{"compound": "ThOsC2", "space_group": "Amm2", "method": "r2SCAN+rVV10", "unit cell volume [Å³]": 116.4, "number of formula units Z": 2}
{"compound": "cubic TiNi2Pt", "space_group": "Fm-3m", "method": "r2SCAN meta-GGA", "cell volume V [Å³]": 205.3, "number of formula units Z": 4, "volume per atom [Å³]": 12.83}
{"compound": "monoclinic Li2HfWO6", "space_group": "C2", "method": "CHGNet 0.3.0 (machine-learned potential)", "conventional cell volume (20 atoms) [Å³]": 255.1, "volume per atom [Å³]": 12.76}
{"compound": "tetragonal LiZnPS4 (lithium zinc thiophosphate)", "space_group": "I-4", "method": "MACE-MPA-0 (machine-learned potential)", "volume of the unit cell (14 atoms) [Å³]": 302.4}
{"compound": "hexagonal YSc4N5", "space_group": "P63/mmc", "method": "r2SCAN meta-GGA", "conventional cell volume (20 atoms) [Å³]": 284.4}
{"compound": "Ba2Sr2InGa3Al4", "space_group": "I4mm", "method": "MACE-MPA-0 (machine-learned potential)", "unit-cell volume (24 atoms) [Å³]": 673.9}
{"compound": "tetragonal FeGe2 (iron digermanide)", "space_group": "I4/mcm", "method": "PBE+D3", "volume of the unit cell [Å³]": 166.6, "number of atoms in the cell": 12, "volume per atom [Å³]": 13.88}
{"compound": "tetragonal YAgAuIn", "space_group": "I-4m2", "method": "r2SCAN meta-GGA", "unit-cell volume (8 atoms) [Å³]": 167.3, "volume per atom [Å³]": 20.92}
{"compound": "triclinic ScTa2NSe5", "space_group": "P-1", "method": "r2SCAN+rVV10", "volume of the conventional unit cell (Z = 2) [Å³]": 406.3}
{"compound": "monoclinic BaSO3 (barium sulfite)", "space_group": "P21/m", "method": "vdW-DF2", "volume of the unit cell (Z = 2) [Å³]": 174.5}
{"compound": "CaLaTh2N4", "space_group": "P2/m", "method": "r2SCAN meta-GGA", "conventional cell volume (Z = 1) [Å³]": 139.2}
{"compound": "hexagonal Zr6RuAs2", "space_group": "P-62m", "method": "r2SCAN meta-GGA", "unit-cell volume [Å³]": 179.0, "number of atoms in the cell": 9}
{"compound": "rock-salt cesium fluoride", "method": "DFT (PBEsol)", "conventional cell volume (Z = 4) [Å³]": 211.4}
{"compound": "tetragonal SrNiSi", "space_group": "P4/nmm", "method": "DFT-LDA", "unit cell volume [Å³]": 129.7, "number of atoms in the cell": 6}
{"compound": "rhombohedral LiK2BiI6", "space_group": "R3", "method": "WC", "unit cell volume (hexagonal axes) [Å³]": 1208, "number of atoms in the cell": 30}
{"compound": "trigonal GaAlAsSb", "space_group": "P3m1", "method": "WC", "unit cell volume [Å³]": 102.9, "number of formula units Z": 1}
{"compound": "BaPdAl2O5", "space_group": "C2", "method": "HSE06 hybrid DFT", "unit cell volume [Å³]": 2089, "number of atoms in the cell": 144}
{"compound": "ScAuZnIn", "space_group": "F-43m", "method": "SCAN+rVV10", "unit cell volume [Å³]": 287.9, "number of atoms in the cell": 16, "volume per atom [Å³]": 17.99}
{"compound": "cubic ordered Cd0.75Hg0.25Te", "space_group": "P-43m", "method": "PET-OMAD-S (machine-learned potential)", "cell volume (8 atoms) [Å³]": 274.8}
{"compound": "triclinic C16H12N8Se2", "space_group": "P-1", "method": "HSE06+D3", "volume of the unit cell (Z = 1) [Å³]": 411.9}
{"compound": "rhombohedral B7P2As3Sb2", "space_group": "R3m", "method": "r2SCAN meta-GGA", "unit-cell volume (hexagonal axes, Z = 3) [Å³]": 602.0, "volume per atom [Å³]": 14.33}
{"compound": "hexagonal Ba3Nd2F12", "space_group": "P-6", "method": "DFT-LDA", "volume of the unit cell (17 atoms) [Å³]": 268.8, "volume per atom [Å³]": 15.81}
{"compound": "CrCo3", "space_group": "P63/mmc", "method": "DFT (PBEsol)", "remark": "doubtful", "unit-cell volume (Z = 2) [Å³]": 81.40}
{"compound": "monoclinic AlIn3NP3", "space_group": "Cm", "method": "r2SCAN meta-GGA", "conventional cell volume [Å³]": 340.9, "number of atoms in the cell": 16}